Calculated properties

Compound, Space group, Theory, Cell volume (4 atoms) [Å³]
Ni₂NF, "P4̄m2, No. 115", DFT (LDA), 38.38